DFT results

crystal  symmetry  method  remark  result
YGaTe2  R-3m  r²SCAN+rVV10  -  net moment 0.00 μB/formula unit
In<sub>7</sub>GaP<sub>8</sub>  F-43m  r²SCAN+rVV10  -  total magnetic moment 0.00 μB/formula unit
RbNdTa2O6  Pmma  r²SCAN  4f moments left out  total magnetic moment 0.00 μB per formula unit
Li<sub>5</sub>Mn<sub>3</sub>Al<sub>2</sub>O<sub>10</sub>  P-1  GGA-PBE  -  magnetic moment per formula unit 0.00 μB
Y<sub>2</sub>FeRuO<sub>7</sub>  Imma  r²SCAN+U  -  total spin moment per formula unit 2.00 μB
La2CoHfO6  P4/mmm  SCAN  doubtful; another spin order may be lower  total spin moment per formula unit 0.97 μB
MnFeSe2  P-4m2  r²SCAN+rVV10  other calculations of this phase find no net moment  net moment 4.18 μB/formula unit
chalcopyrite AgGaTe<sub>2</sub>  -  r²SCAN  -  magnetic moment 0.00 μB/formula unit
Co3N  P-6m2  v2-sregTM  another spin order may be lower  magnetic moment 3.68 μB/formula unit
Sr<sub>2</sub>CaO<sub>3</sub>  Fddd  r²SCAN+rVV10  -  net moment 0.00 μB per formula unit
Nb<sub>3</sub>S<sub>2</sub>  I4/mmm  vdW-DF-cx  -  total spin moment per formula unit 0.00 μB
CeNH  R-3m  r²SCAN  -  net magnetic moment 0.00 μB/formula unit